At the r²SCAN level, As₄Fe₆Y in P6̄m2, No. 187 shows a hull distance of 128 meV/atom, an E_coh of 4.23 eV per atom, a total DOS at the Fermi energy of 0.66 per eV per atom, a band-structure Sommerfeld coefficient γ_band of 17.1 mJ/(mol K²) and a ρ_calc of 7.36 g/cm^3.